Q: What does PBEsol+DMFT give for NiPtLaSi (R3m)?
A: The electronic heat capacity coefficient γ is 4.500 mJ/(mol K²).

Q: What does PBEsol+DMFT give for BaSr2RuSb2O6 (P3m1)?
A: The electronic heat capacity coefficient γ is 7.88 mJ/(mol K²).